Calculated properties

r2SCAN+U ΔSCF, scaled to measurement predicts that YAG (Y<sub>3</sub>Al<sub>5</sub>O<sub>12</sub>) has an energy of Ce³⁺'s lowest 4f-5d absorption of 2.66 eV and an energy of Ce³⁺'s 5d-4f emission of 2.34 eV.